Simulation summary

We ran r2SCAN on tetragonal Mg3Au13 (No. 99) and found that its unit cell volume is 277.3 Å³ and its number of formula units Z is 1.
When rhombohedral HfZrVSe6 (No. 146) is calculated with rVV10, the unit cell volume (hexagonal axes) is 652.5 Å³ and the number of atoms in the cell is 27.
When rock-salt InSe (No. 225) is calculated with rSCAN, the unit cell volume (8 atoms) is 201.2 Å³.
We ran LDA on alpha-quartz SiO2 (P3221) and found that its unit cell volume (9 atoms) is 110.9 Å³ and its volume per atom is 12.32 Å³.
When trigonal SrMgPt2Al2 (No. 164) is calculated with r2SCAN, the unit cell volume (Z = 1) is 122.5 Å³ and the volume per atom is 20.42 Å³.
We ran HSEsol on triclinic MgCd3Si4As8 (No. 1) and found that its unit cell volume is 372.8 Å³, its number of atoms in the cell is 16 and its volume per atom is 23.30 Å³.
When triclinic V48Ga15BC15O (No. 1) is calculated with r2SCAN, the unit cell volume is 948.0 Å³, the number of formula units Z is 1 and the volume per atom is 11.85 Å³.
We ran PBEsol on CsLaTe2 (R3m) and found that its unit cell volume (hexagonal axes, Z = 3) is 501.8 Å³.
We ran r2SCAN on monoclinic Co4B3 (No. 15) and found that its unit cell volume (Z = 4) is 226.3 Å³.
When tetragonal MgCo2Ga2 (No. 83) is calculated with r2SCAN, the unit cell volume is 134.9 Å³ and the number of formula units Z is 2.
We ran MACE-MPA-0 (machine-learned potential) on InAlSb2 (P3m1) and found that its unit cell volume is 395.2 Å³ and its number of atoms in the cell is 12.
We ran vdW-DF on tetragonal MgTaRh2 (No. 123) and found that its unit cell volume (Z = 1) is 65.99 Å³ and its volume per atom is 16.50 Å³.
When trigonal Cs2AgPuBr6 (No. 164) is calculated with r²SCAN+rVV10, the unit cell volume (10 atoms) is 349.4 Å³.
We ran LDA on orthorhombic PbTe (No. 63) and found that its unit cell volume is 253.2 Å³ and its number of atoms in the cell is 8.
We ran r2SCAN on orthorhombic KTb2CuS4 (No. 63) and found that its unit cell volume (Z = 4) is 732.5 Å³.
When Co4PdPt3 (Cm) is calculated with PBEsol, the unit cell volume (16 atoms) is 206.0 Å³.
When tetragonal Ag2GaAsSe4 (No. 82) is calculated with r2SCAN, the unit cell volume is 423.5 Å³ and the number of atoms in the cell is 16.
We ran OFR2 on cubic YAgCuIn (No. 216) and found that its unit cell volume is 305.0 Å³, its number of formula units Z is 4 and its volume per atom is 19.06 Å³.
When Rh3PtGa2 (P-3m1) is calculated with PBEsol, the unit cell volume is 83.29 Å³ and the number of formula units Z is 1.
We ran r²SCAN+rVV10 on cubic Sc4CoPd3Bi4 (No. 215) and found that its unit cell volume is 259.8 Å³ and its number of formula units Z is 1.
When orthorhombic Ru3PtAl4 (No. 47) is calculated with r2SCAN, the unit cell volume (8 atoms) is 107.4 Å³ and the volume per atom is 13.43 Å³.
We ran r2SCAN on monoclinic Sc4P2Se3 (No. 12) and found that its unit cell volume (Z = 2) is 410.0 Å³.
When trigonal Hf2In2N (No. 164) is calculated with r2SCAN, the unit cell volume is 278.1 Å³ and the number of formula units Z is 3.
We ran r2SCAN on CaAu8Sb3 (P1) and found that its unit cell volume is 250.3 Å³ and its number of formula units Z is 1.
We ran TPSS on Zr4CN3 (Pm-3m) and found that its unit cell volume is 98.62 Å³ and its number of formula units Z is 1.
When trigonal Ba2Ag (No. 164) is calculated with WC, the unit cell volume (3 atoms) is 138.0 Å³.
We ran r²SCAN+U on triclinic AgNi2TeO6 (No. 1) and found that its unit cell volume is 113.1 Å³, its number of formula units Z is 1 and its volume per atom is 11.31 Å³.
When monoclinic Zr3TiMoC4 (No. 8) is calculated with MACE-MPA-0 (machine-learned potential), the unit cell volume is 237.6 Å³, the number of atoms in the cell is 18 and the volume per atom is 13.20 Å³.
We ran r2SCAN on Mg2AgGa (P4/mmm) and found that its unit cell volume is 73.12 Å³ and its number of atoms in the cell is 4.
When trigonal Sn2Zn2S3Se (No. 156) is calculated with SCAN, the unit cell volume is 211.4 Å³ and the number of formula units Z is 1.
When tetragonal Mg3Al2Ge3P8 (No. 81) is calculated with r2SCAN, the unit cell volume (Z = 1) is 345.6 Å³.
When Pd4AuCuSn2 (Pmmm) is calculated with LDA, the unit cell volume (8 atoms) is 124.3 Å³.